DFT results

Within MACE-MPA-0 (machine-learned potential), Y2SO6 in #121 is found to have a volume of 13.0 Å³/atom.
Within r²SCAN+D3(BJ), ZrTaSn2Se8 in #10 is found to have a volume of 25.7 Å³/atom.